Simulation summary

- AsTe (I4/mmm): rVV10 density of states within about 0.2 eV of the Fermi energy 0.387 states/eV per atom, mean Fermi velocity ⟨vF⟩ 11.27 10⁵ m/s